Crystal	Symmetry	Theory	Result
rock-salt-derived Mg2NbN3	C2/m	r2SCAN+D3(BJ)-ATM	unit cell volume 247.8 Å³; number of atoms in the cell 24
ZrSi	Cmmm	PBE	unit cell volume (4 atoms) 72.82 Å³; volume per atom 18.21 Å³
YZr2N2	Immm	r2SCAN	unit cell volume 159.6 Å³; number of formula units Z 2
SiC	R3m	Tersoff (force field)	unit cell volume (hexagonal axes) 252.0 Å³; number of formula units Z 12; volume per atom 10.50 Å³
MgZr2Nb	P4/mmm	r2SCAN	conventional cell volume (4 atoms) 85.72 Å³; volume per atom 21.43 Å³
La3AuSi3	Imm2	PBEsol	unit cell volume (14 atoms) 335.4 Å³
SrHf2H6	P4/nmm	r2SCAN	cell volume (Z = 2) 186.1 Å³; volume per atom 10.34 Å³
LuRh2B2C	I4/mmm	r2SCAN	volume of the unit cell 144.1 Å³; number of formula units Z 2
CsLaSeTe	R3m	LDA	unit cell volume (hexagonal axes, 12 atoms) 441.8 Å³
ordered InP0.2Sb0.8	Cmmm	PET-OMAD-S (machine-learned potential)	cell volume V 518.1 Å³; number of atoms in the cell 20; volume per atom 25.90 Å³
Ba2MnVO6	Fm-3m	PBE+U	unit cell volume 518.0 Å³; number of atoms in the cell 40
AgIn	P2_1/m	PET-OMAD-S (machine-learned potential)	unit cell volume 81.10 Å³; number of formula units Z 2; volume per atom 20.28 Å³